HSE06 predicts that trigonal potassium hexafluorogermanate has a unit cell volume (Z = 1) of 132.4 Å³ and a volume per atom of 14.71 Å³.
r2SCAN+rVV10 gives CsBa4O4 (Cmcm) a unit cell volume (Z = 4) of 1108 Å³.
PBE predicts that Ge6S5SeSn3Te3 (P31m, no. 157) has a conventional cell volume (Z = 1) of 457.1 Å³ and a volume per atom of 25.40 Å³.
r2SCAN predicts that Al (aluminum) (R-3m, no. 166) has a unit cell volume (hexagonal axes) of 840.2 Å³ and a number of atoms in the cell of 36.
optB88-vdW gives FeSn2 (iron distannide) (P4/mmm, no. 123) a volume of the conventional unit cell of 63.82 Å³ and a number of formula units Z of 1.
LDA predicts that BaZn (Cmcm, no. 63) (remark: doubtful: it relaxed to a cell whose proportions differ from the given one's by over 8%) has a unit-cell volume (8 atoms) of 233.3 Å³.
r2SCAN gives Co4Ge2Si7Th7 (Pm, no. 6) a unit-cell volume of 411.0 Å³ and a number of atoms in the cell of 20.
MACE-MPA-0+D3(BJ) (machine-learned potential) gives Hf2NaO6Sc (I-42m, no. 121) a cell volume V of 246.9 Å³ and a number of atoms in the cell of 20.
r2SCAN+rVV10 gives As4TeSe5 (P21) a unit cell volume of 538.8 Å³ and a number of formula units Z of 2.
r2SCAN gives KTl (Pm-3m, no. 221) a cell volume (Z = 1) of 74.50 Å³ and a volume per atom of 37.25 Å³.
PBE predicts that Si2GeSn (Pmma) has a unit-cell volume of 198.2 Å³ and a number of formula units Z of 2.
vdW-DF2 predicts that Br3ClCsMgRb (Imm2, no. 44) has a volume of the conventional unit cell (Z = 2) of 499.7 Å³ and a volume per atom of 35.70 Å³.